{"compound": "wurtzite ZnO", "space_group": "P63mc", "system": "-2% uniaxial strain along [0001]", "method": "LDA+U", "remark": "doubtful", "uniaxial stress, positive in tension [GPa]": -2.595}
{"compound": "cubic ZnS", "system": "-1% uniaxial strain along [110]", "method": "DFT-PBEsol", "remark": "doubtful", "uniaxial stress, positive in tension [GPa]": -1.137}
{"compound": "Li3Au", "space_group": "Fm-3m", "system": "-3% uniaxial strain along [001]", "method": "DFT-PBEsol", "uniaxial stress, positive in tension [GPa]": -0.204}
{"compound": "GeSnSi4N8", "space_group": "P1", "system": "+2.4% uniaxial strain along [100], other dimensions held", "method": "DFT-PBEsol", "uniaxial stress, positive in tension [GPa]": 9.763}